{"formula": "Y5Pt4AuSnSb4", "sg": "I-4, #82", "xc": "r2SCAN", "cell volume V (Z = 2) [Å³]": 723.3, "volume per atom [Å³]": 24.11}
{"formula": "Au5Al", "sg": "C2/m, #12", "xc": "r2SCAN", "cell volume V [Å³]": 205.3, "number of formula units Z": 2, "volume per atom [Å³]": 17.11}